Computed values

Q: What does r2SCAN give for Bi2Mg3O6 (space group C2/m)?
A: The net moment is 0.00 μB/atom.

Task: estimate the HSE06 result for a pair made of a Ca-on-Y substitution and an Y monovacancy in C-type yttrium(III) oxide.
Answer: metastable transition level above valence band (-2/-3) 2.14 eV and metastable transition level below conduction band (-2/-3) 3.51 eV

Q: What does r2SCAN give for Mn2Pd9Te (space group P4/mmm)?
A: The mean Bader basin volume (Mn) is 11.0 Å³, the mean Bader basin volume (Pd) is 16.1 Å³ and the mean Bader basin volume (Te) is 18.7 Å³.

Task: estimate the r2SCAN+rVV10 result for Na3Tl3SnCl8 (space group No. 166).
Answer: mean electron mass 0.60 m_e

Q: What does r2SCAN give for Sr2Mg3InSn4 (space group No. 115)?
A: The states at the Fermi level per eV per atom of its element (Sr 4d) is 0.10, the states at the Fermi level per eV per atom of its element (In 5s) is 0.20, the states at the Fermi level per eV per atom of its element (In 5p) is 0.13, the states at the Fermi level per eV per atom of its element (Sn 5s) is 0.041 and the states at the Fermi level per eV per atom of its element (Sn 5p) is 0.19.

Q: What does HSE06 give for As on La's site in amorphous La2O3 (remark: this method failed its lab check; a learned potential made the glass)?
A: The standard deviation over sites of the transition level above valence band (+2/+1) is 0.12 eV, the standard deviation over sites of the transition level above valence band (+1/0) is 0.33 eV, the standard deviation over sites of the transition level above valence band (0/-1) is 0.14 eV and the standard deviation over sites of the transition level above valence band (+2/0) is 0.15 eV.

Q: What does r2SCAN give for SrCaF4 (space group No. 123)?
A: The volume is 14.8 Å³/atom.

Task: estimate the r2SCAN result for LaCu2Zn (space group No. 166).
Answer: interband ε2 (0.5 eV) 61, interband ε2 (0.75 eV) 41, interband ε2 (1 eV) 34, interband ε2 (1.25 eV) 25, interband ε2 (1.5 eV) 21 and interband ε2 (2 eV) 11

Task: estimate the r2SCAN result for K3Nb3O6(BO3)2 (space group No. 157) (remark: signs depend on the cell's orientation).
Answer: second-harmonic coefficient (d33) 16.8 pm/V, second-harmonic coefficient (d31) 3.48 pm/V and second-harmonic coefficient (d11) 1.97 pm/V

Task: estimate the r2SCAN+U result for NiP2O7 (space group P21).
Answer: bulk modulus 88 GPa

Task: estimate the r2SCAN+rVV10 result for CdSnAsP (space group No. 9).
Answer: electrons per atom (filled shells, Cd 4d) 10, band centre from the valence band top (filled shells, Cd 4d) -8.48 eV, electrons per atom (filled shells, Sn 5s) 1.3, band centre from the valence band top (filled shells, Sn 5s) -8.26 eV, electrons per atom (filled shells, Sn 5p) 2.2 and electrons per atom (filled shells, As 4s) 1.7

Task: estimate the r2SCAN result for Rb2RaTa2O7 (space group No. 139).
Answer: energy of formation -2.92 eV/atom

Task: estimate the r2SCAN+rVV10 result for a (114)-oriented surface of HgCd3Te4 (space group No. 115) (top layer HgCd3Te4, then HgCd3Te4).
Answer: tensile surface stress averaged over directions 0.3 N/m

Q: What does HSE03 give for a (001) slab of Ba3Au2Ge4 (ca. 9 Å thick, in the ordered crystal's own setting, outermost Ba sites occupied by Sr)?
A: The density of states within about 0.2 eV of the Fermi level is 0.605 states/eV per atom.

Q: What does r2SCAN give for scheelite lutetium vanadate ((110) in-plane biaxial strain of -1.2%)?
A: The lowest optical phonon at the zone centre (negative if imaginary) is 114.4 cm⁻¹, the mean electronic relative permittivity is 4.898 and the long-wavelength refractive index (mean over directions) is 2.213.

Task: estimate the r2SCAN+U result for La2FeCrO6 (space group No. 14).
Answer: mean electron mass 4.00 m_e